[DFT (LDA)] cubic BaPbO3 (space group Pm-3m): volume of the conventional unit cell = 76.91 Å³, number of formula units Z = 1, volume per atom = 15.38 Å³
[DFT-HSE06] zincblende Sn0.5Ge0.5: cell volume V (8 atoms) = 230.3 Å³
[DFT-r2SCAN] Nb4InC2As (space group P-6m2): unit cell volume (8 atoms) = 121.1 Å³
[DFT-HSE06] Hf2ZrN4 (space group R-3m): cell volume V (hexagonal axes) = 252.8 Å³, number of formula units Z = 3, volume per atom = 12.04 Å³
[N12] Zr2GeTiO8 (space group I-4): cell volume (24 atoms) = 249.6 Å³, volume per atom = 10.40 Å³
[DFT-r2SCAN] LiBH4 (space group P31c): cell volume (Z = 2) = 98.28 Å³
[DFT-PBEsol] TiCu2Ag6 (space group Immm): conventional cell volume (Z = 2) = 279.3 Å³, volume per atom = 15.51 Å³
[PET-OMAD-S (machine-learned potential)] Cu2In5GaP4S4 (space group I-42m): cell volume = 715.6 Å³, number of atoms in the cell = 32
[DFT-r2SCAN] orthorhombic PtSi: unit-cell volume = 120.6 Å³, number of atoms in the cell = 8, volume per atom = 15.07 Å³
[DFT-PBEsol] Nb3VC4 (space group Pm-3m): unit cell volume (Z = 1) = 84.24 Å³
[PET-MAD-S 1.6 (machine-learned potential)] ordered Hg0.5Zn0.5Se (space group P63mc): unit cell volume (8 atoms) = 208.8 Å³, volume per atom = 26.10 Å³
[DFT-PBE] ZrSiSe4 (space group Cmmm): volume of the unit cell (Z = 2) = 288.3 Å³